First-principles data

Within HSE06 with spin–orbit coupling, mobile holes (h⁺) in Ca2P2O7·2H2O (P-1) (remark: The holes are so heavy that they may hop rather than move in bands, which the calculation assumes) is found to have an absolute Seebeck coefficient S(T = 900 K) at doping level N = 1e+18 cm⁻³ of 823 μV/K, an absolute Seebeck coefficient S(T = 900 K) at doping level N = 1e+19 cm⁻³ of 624 μV/K, an absolute Seebeck coefficient S(T = 900 K) at doping level N = 1e+20 cm⁻³ of 426 μV/K and an absolute Seebeck coefficient S(T = 900 K) at doping level N = 1e+21 cm⁻³ of 226 μV/K.
Electrons in RbCdAuS2 (Pcca) was studied in r2SCAN with spin–orbit coupling, where its absolute Seebeck coefficient S(T = 900 K) at doping level N = 1e+18 cm⁻³ equals -594 μV/K, its absolute Seebeck coefficient S(T = 900 K) at doping level N = 1e+19 cm⁻³ equals -397 μV/K, its absolute Seebeck coefficient S(T = 900 K) at doping level N = 1e+20 cm⁻³ equals -211 μV/K and its absolute Seebeck coefficient S(T = 900 K) at doping level N = 1e+21 cm⁻³ equals -76 μV/K.
Electrons in Ag4(SO4)Te (P213) was studied in HSE06 with spin–orbit coupling, where its absolute Seebeck coefficient S(T = 900 K) at doping level N = 1e+18 cm⁻³ equals -500 μV/K, its absolute Seebeck coefficient S(T = 900 K) at doping level N = 1e+19 cm⁻³ equals -304 μV/K and its absolute Seebeck coefficient S(T = 900 K) at doping level N = 1e+20 cm⁻³ equals -131 μV/K.
Mobile holes (h⁺) in cubic dicalcium stannide (Fm-3m) was studied in r2SCAN with spin–orbit coupling (remark: The undoped crystal's own electrons and holes change the coefficient by 10 μV/K or more up to 10¹⁸ per cm³ at 600 K and up to 10²⁰ at 900 K, and the second set's often at heavier doping and lower temperature too. Those values, of which some even have their sign reversed, hang on the gap, and on giving electrons and holes the same relaxation time. r2SCAN usually makes a gap too narrow. HSE06 gives these bands a gap of 0.93 eV), where its absolute Seebeck coefficient S(T = 900 K) at doping level N = 1e+18 cm⁻³ equals -352 μV/K, its absolute Seebeck coefficient S(T = 900 K) at doping level N = 1e+19 cm⁻³ equals 42 μV/K, its absolute Seebeck coefficient S(T = 900 K) at doping level N = 1e+20 cm⁻³ equals 477 μV/K and its absolute Seebeck coefficient S(T = 900 K) at doping level N = 1e+21 cm⁻³ equals 297 μV/K.
Within r2SCAN with spin–orbit coupling, conduction-band electrons in lead hexafluorozirconate (PbZrF6) (Cmme) is found to have an absolute Seebeck coefficient S(T = 900 K) at doping level N = 1e+18 cm⁻³ of -791 μV/K, an absolute Seebeck coefficient S(T = 900 K) at doping level N = 1e+19 cm⁻³ of -592 μV/K, an absolute Seebeck coefficient S(T = 900 K) at doping level N = 1e+20 cm⁻³ of -394 μV/K and an absolute Seebeck coefficient S(T = 900 K) at doping level N = 1e+21 cm⁻³ of -192 μV/K.
Within HSE06 with spin–orbit coupling, conduction-band electrons in KY2CuS4 (Cmcm) is found to have an absolute Seebeck coefficient S(T = 900 K) at doping level N = 1e+18 cm⁻³ of -618 μV/K, an absolute Seebeck coefficient S(T = 900 K) at doping level N = 1e+19 cm⁻³ of -421 μV/K, an absolute Seebeck coefficient S(T = 900 K) at doping level N = 1e+20 cm⁻³ of -229 μV/K and an absolute Seebeck coefficient S(T = 900 K) at doping level N = 1e+21 cm⁻³ of -66 μV/K.
Mobile holes (h⁺) in CaRhF5 (C2/c) was studied in r2SCAN with spin–orbit coupling (remark: The undoped crystal's own electrons and holes change the coefficient by 10 μV/K or more up to 10¹⁹ per cm³ at 900 K, and the second set's often at heavier doping and lower temperature too. Those values, of which some even have their sign reversed, hang on the gap, and on giving electrons and holes the same relaxation time. r2SCAN usually makes a gap too narrow. HSE06 gives these bands a gap of 3.11 eV; The holes are so heavy that they may hop rather than move in bands, which the calculation assumes), where its absolute Seebeck coefficient S(T = 900 K) at doping level N = 1e+18 cm⁻³ equals -391 μV/K, its absolute Seebeck coefficient S(T = 900 K) at doping level N = 1e+19 cm⁻³ equals 565 μV/K, its absolute Seebeck coefficient S(T = 900 K) at doping level N = 1e+20 cm⁻³ equals 442 μV/K and its absolute Seebeck coefficient S(T = 900 K) at doping level N = 1e+21 cm⁻³ equals 244 μV/K.
Within r2SCAN with spin–orbit coupling, conduction-band electrons in titanium trisulphide (TiS3) (Cmcm) (remark: The undoped crystal's own electrons and holes change the coefficient by 10 μV/K or more up to 10¹⁹ per cm³ at 600 K and up to 10²⁰ at 900 K, and the second set's often at heavier doping and lower temperature too. Those values, of which some even have their sign reversed, hang on the gap, and on giving electrons and holes the same relaxation time. r2SCAN usually makes a gap too narrow. HSE06 gives these bands a gap of 1.00 eV) is found to have an absolute Seebeck coefficient S(T = 900 K) at doping level N = 1e+19 cm⁻³ of -126 μV/K, an absolute Seebeck coefficient S(T = 900 K) at doping level N = 1e+20 cm⁻³ of -264 μV/K and an absolute Seebeck coefficient S(T = 900 K) at doping level N = 1e+21 cm⁻³ of -118 μV/K.